Calculated properties

sodium monouranate (space group Pbam, No. 55), temperature: 300 K; r²SCAN; lattice thermal conductivity 4.1 W/(m K); isotopically pure lattice thermal conductivity 4.1 W/(m K); lattice thermal conductivity in 100 nm grains 3.5 W/(m K); lattice thermal diffusivity 1.7 mm²/s; isochoric heat capacity 2.48 MJ/(m³ K); heat capacity weighted anharmonic linewidth percent of frequency 3.7
AlAsTe (space group Pca2$_1$, No. 29), temperature: 600 K; r²SCAN; lattice thermal conductivity (a) 2.7 W/(m K); lattice thermal conductivity (b) 2.2 W/(m K); lattice thermal conductivity (c) 2.8 W/(m K)
Mg$_3$PdO$_2$(BO$_3$)$_2$ (space group C2/m, No. 12), temperature: 600 K; r²SCAN; lattice thermal conductivity 11 W/(m K); isotopically pure lattice thermal conductivity 11 W/(m K); lattice thermal conductivity in 100 nm grains 8.5 W/(m K); lattice thermal diffusivity 3.0 mm²/s; isochoric heat capacity 3.70 MJ/(m³ K); heat capacity weighted anharmonic linewidth percent of frequency 2.0
ZnP2S6 (space group C2/c), at 300 K; r²SCAN; lattice thermal conductivity 2.7 W/(m K); isotopically pure lattice thermal conductivity 2.7 W/(m K); lattice thermal conductivity in 100 nm grains 1.7 W/(m K); lattice thermal diffusivity 1.7 mm²/s; isochoric heat capacity 1.59 MJ/(m³ K); heat capacity weighted anharmonic linewidth percent of frequency 2.3
RbAs (space group P2$_1$2$_1$2$_1$, No. 19), temperature: 300 K; r2SCAN+rVV10; lattice thermal conductivity 0.57 W/(m K); isotopically pure lattice thermal conductivity 0.57 W/(m K); lattice thermal conductivity in 100 nm grains 0.49 W/(m K); lattice thermal diffusivity 0.47 mm²/s; isochoric heat capacity 1.20 MJ/(m³ K); heat capacity weighted anharmonic linewidth percent of frequency 3.5
palladium bromide (space group C2/c, No. 15), temperature: 600 K; r2SCAN+rVV10; lattice thermal conductivity 0.81 W/(m K); isotopically pure lattice thermal conductivity 0.82 W/(m K); lattice thermal conductivity in 100 nm grains 0.77 W/(m K); lattice thermal diffusivity 0.53 mm²/s; isochoric heat capacity 1.53 MJ/(m³ K); heat capacity weighted anharmonic linewidth percent of frequency 4.8
CoCr$_2$SeS$_3$ (space group Imm2, No. 44), temperature: 300 K; r²SCAN; lattice thermal conductivity (a) 18 W/(m K); lattice thermal conductivity (b) 18 W/(m K); lattice thermal conductivity (c) 16 W/(m K)
apatite-type Sr$_{10}$(PO$_4$)$_6$S, temperature: 300 K; r²SCAN; lattice thermal conductivity 1.0 W/(m K); isotopically pure lattice thermal conductivity 1.0 W/(m K); lattice thermal conductivity in 100 nm grains 0.93 W/(m K); lattice thermal diffusivity 0.50 mm²/s; isochoric heat capacity 2.02 MJ/(m³ K)
Ta$_2$RuPtSn$_2$ (space group I-42d, No. 122), temperature: 300 K; r²SCAN; lattice thermal conductivity 12 W/(m K); isotopically pure lattice thermal conductivity 12 W/(m K); lattice thermal conductivity in 100 nm grains 6.3 W/(m K); lattice thermal diffusivity 6.1 mm²/s; isochoric heat capacity 1.98 MJ/(m³ K); heat capacity weighted anharmonic linewidth percent of frequency 0.47
BeCdGe$_2$P$_4$ (space group I-4, No. 82), temperature: 600 K; r²SCAN; lattice thermal conductivity 9.1 W/(m K); isotopically pure lattice thermal conductivity 9.4 W/(m K); lattice thermal conductivity in 100 nm grains 3.9 W/(m K); lattice thermal diffusivity 4.6 mm²/s; isochoric heat capacity 1.99 MJ/(m³ K); heat capacity weighted anharmonic linewidth percent of frequency 1.3
SrDy$_2$S$_4$ (space group Pnma, No. 62), temperature: 600 K; r²SCAN; lattice thermal conductivity (a) 0.74 W/(m K); lattice thermal conductivity (b) 1.8 W/(m K); lattice thermal conductivity (c) 1.0 W/(m K)
manganese(II) metaphosphate (space group C2/c, No. 15), temperature: 300 K; r2SCAN+U; lattice thermal conductivity (a) 2.7 W/(m K); lattice thermal conductivity (b) 2.5 W/(m K); lattice thermal conductivity (c) 7.6 W/(m K)
Pr(SO$_4$)Cl (space group P2$_1$/c, No. 14), temperature: 300 K; r²SCAN; lattice thermal conductivity (a) 1.1 W/(m K); lattice thermal conductivity (b) 1.1 W/(m K); lattice thermal conductivity (c) 0.91 W/(m K)
brownmillerite-type Sr$_2$MnGaO$_5$, temperature: 300 K; r2SCAN+U; lattice thermal conductivity (a) 3.0 W/(m K); lattice thermal conductivity (b) 3.5 W/(m K); lattice thermal conductivity (c) 4.3 W/(m K)
Ca2TeO5 (space group C2/c), at 300 K; r²SCAN; lattice thermal conductivity (a) 4.4 W/(m K); lattice thermal conductivity (b) 4.3 W/(m K); lattice thermal conductivity (c) 6.0 W/(m K)
Mg$_2$TiSiN$_4$ (space group Pmn2$_1$, No. 31), temperature: 600 K; r²SCAN; lattice thermal conductivity 22 W/(m K); isotopically pure lattice thermal conductivity 22 W/(m K); lattice thermal conductivity in 100 nm grains 13 W/(m K); lattice thermal diffusivity 6.8 mm²/s; isochoric heat capacity 3.20 MJ/(m³ K); heat capacity weighted anharmonic linewidth percent of frequency 1.1
defect chalcopyrite mercury gallium telluride, temperature: 300 K; r2SCAN+rVV10; lattice thermal conductivity 1.9 W/(m K); isotopically pure lattice thermal conductivity 1.9 W/(m K); lattice thermal conductivity in 100 nm grains 1.1 W/(m K); lattice thermal diffusivity 1.5 mm²/s; isochoric heat capacity 1.26 MJ/(m³ K); heat capacity weighted anharmonic linewidth percent of frequency 1.4
AgCo$_5$S$_8$ (space group F-43m, No. 216), temperature: 600 K; r²SCAN (remark: metallic, and in good metals electrons carry most of the heat; the lattice part leaves out scattering by electrons, so may be too high); lattice thermal conductivity 6.6 W/(m K); isotopically pure lattice thermal conductivity 6.7 W/(m K); lattice thermal conductivity in 100 nm grains 3.5 W/(m K); lattice thermal diffusivity 2.6 mm²/s; isochoric heat capacity 2.54 MJ/(m³ K); heat capacity weighted anharmonic linewidth percent of frequency 1.3
Mn$_3$PdO$_8$ (space group R-3m, No. 166), temperature: 300 K; r2SCAN+U+rVV10; lattice thermal conductivity 85 W/(m K); isotopically pure lattice thermal conductivity 88 W/(m K); lattice thermal conductivity in 100 nm grains 37 W/(m K); lattice thermal diffusivity 32 mm²/s; isochoric heat capacity 2.67 MJ/(m³ K); heat capacity weighted anharmonic linewidth percent of frequency 0.31
spinel Cu$_2$GeO$_4$ (space group I4$_1$/amd, No. 141), temperature: 600 K; r²SCAN; lattice thermal conductivity (a) 12 W/(m K); lattice thermal conductivity (b) 12 W/(m K); lattice thermal conductivity (c) 2.8 W/(m K)
BaCe$_2$O$_4$ (space group Pnma, No. 62), temperature: 300 K; r2SCAN+U; lattice thermal conductivity 2.6 W/(m K); isotopically pure lattice thermal conductivity 2.6 W/(m K); lattice thermal conductivity in 100 nm grains 2.1 W/(m K); lattice thermal diffusivity 1.2 mm²/s; isochoric heat capacity 2.11 MJ/(m³ K); heat capacity weighted anharmonic linewidth percent of frequency 3.7
orthorhombic calcium zirconate, temperature: 300 K; r²SCAN; lattice thermal conductivity 4.3 W/(m K); isotopically pure lattice thermal conductivity 4.4 W/(m K); lattice thermal conductivity in 100 nm grains 3.3 W/(m K); lattice thermal diffusivity 1.7 mm²/s; isochoric heat capacity 2.58 MJ/(m³ K); heat capacity weighted anharmonic linewidth percent of frequency 2.9; vs experiment: thermal conductivity = 4.6 W/(m K) (commercial dielectric ceramic grade)
LiCrW2O8 (space group C2/c), at 600 K; r2SCAN+U; lattice thermal conductivity 2.8 W/(m K); isotopically pure lattice thermal conductivity 2.8 W/(m K); lattice thermal conductivity in 100 nm grains 2.4 W/(m K); lattice thermal diffusivity 0.80 mm²/s; isochoric heat capacity 3.51 MJ/(m³ K); heat capacity weighted anharmonic linewidth percent of frequency 5.9
ZnCr$_5$S$_8$ (space group I-4m2, No. 119), temperature: 600 K; r²SCAN; lattice thermal conductivity 5.6 W/(m K); isotopically pure lattice thermal conductivity 5.7 W/(m K); lattice thermal conductivity in 100 nm grains 3.5 W/(m K); lattice thermal diffusivity 2.5 mm²/s; isochoric heat capacity 2.23 MJ/(m³ K); heat capacity weighted anharmonic linewidth percent of frequency 1.6
SrCuCrS3 (space group Cmcm), at 600 K; r²SCAN; lattice thermal conductivity (a) 2.8 W/(m K); lattice thermal conductivity (b) 1.4 W/(m K); lattice thermal conductivity (c) 1.4 W/(m K)
AgCrSnSe$_2$S$_2$ (space group Imm2, No. 44), temperature: 600 K; r²SCAN; lattice thermal conductivity 1.2 W/(m K); isotopically pure lattice thermal conductivity 1.3 W/(m K); lattice thermal conductivity in 100 nm grains 0.95 W/(m K); lattice thermal diffusivity 0.68 mm²/s; isochoric heat capacity 1.83 MJ/(m³ K); heat capacity weighted anharmonic linewidth percent of frequency 4.4
calcium manganese pyrophosphate (space group P-1, No. 2), temperature: 600 K; r2SCAN+U; lattice thermal conductivity 1.6 W/(m K); isotopically pure lattice thermal conductivity 1.6 W/(m K); lattice thermal conductivity in 100 nm grains 1.5 W/(m K); lattice thermal diffusivity 0.51 mm²/s; isochoric heat capacity 3.04 MJ/(m³ K); heat capacity weighted anharmonic linewidth percent of frequency 6.2
Ag2Mg2TeO6 (space group C2/m), at 600 K; r²SCAN; lattice thermal conductivity 5.4 W/(m K); isotopically pure lattice thermal conductivity 5.4 W/(m K); lattice thermal conductivity in 100 nm grains 3.7 W/(m K); lattice thermal diffusivity 1.9 mm²/s; isochoric heat capacity 2.78 MJ/(m³ K); heat capacity weighted anharmonic linewidth percent of frequency 5.5
CaLaAgTe3 (space group P21/m), at 300 K; r2SCAN+rVV10; lattice thermal conductivity (a) 1.2 W/(m K); lattice thermal conductivity (b) 2.0 W/(m K); lattice thermal conductivity (c) 1.1 W/(m K)
YMoN3 (space group Cmcm), at 300 K; r²SCAN; lattice thermal conductivity (a) 20 W/(m K); lattice thermal conductivity (b) 7.5 W/(m K); lattice thermal conductivity (c) 14 W/(m K)
Cs₂Cr₂USe₆ (space group C2/m, monoclinic), temperature: 300 K; r2SCAN+rVV10; lattice thermal conductivity (a) 1.7 W/(m K); lattice thermal conductivity (b) 1.5 W/(m K); lattice thermal conductivity (c) 0.90 W/(m K)
Hg$_2$Ge$_2$As$_3$P (space group C2, No. 5), temperature: 600 K; r2SCAN+rVV10 (remark: metallic, and in good metals electrons carry most of the heat; the lattice part leaves out scattering by electrons, so may be too high); lattice thermal conductivity 0.56 W/(m K); isotopically pure lattice thermal conductivity 0.56 W/(m K); lattice thermal conductivity in 100 nm grains 0.47 W/(m K); lattice thermal diffusivity 0.33 mm²/s; isochoric heat capacity 1.68 MJ/(m³ K); heat capacity weighted anharmonic linewidth percent of frequency 5.9